First-principles data

Calculations on Ba4GaGe7 [P-6m2, no. 187] with HISS+SOC yield a unit cell volume (Z = 1) of 331.4 Å³.
Calculations on Zn3AlGa4 [R-3m, no. 166] with HISS yield a unit cell volume (hexagonal axes, Z = 3) of 404.0 Å³ and a volume per atom of 16.83 Å³.
Calculations on Si3O4Br2Cl2 [I4_1, no. 80] with r²SCAN yield a cell volume (44 atoms) of 1288 Å³.
Calculations on PtHfTe4 [Pmn21] with r2SCAN+D4 yield a unit cell volume (Z = 4) of 714.2 Å³ and a volume per atom of 29.76 Å³.